* LaAu3Sc4O12 (Im-3), electrons in the conduction band: HSE06+SOC thermopower at 900 K for a doping level of 1e+18 cm⁻³ -784 uV/K, thermopower at 900 K for a doping level of 1e+19 cm⁻³ -586 uV/K, thermopower at 900 K for a doping level of 1e+20 cm⁻³ -388 uV/K, thermopower at 900 K for a doping level of 1e+21 cm⁻³ -197 uV/K
* ringwoodite (Mg2SiO4), electrons in the conduction band: HSE06+SOC thermopower at 900 K for a doping level of 1e+18 cm⁻³ -518 uV/K, thermopower at 900 K for a doping level of 1e+19 cm⁻³ -322 uV/K, thermopower at 900 K for a doping level of 1e+20 cm⁻³ -143 uV/K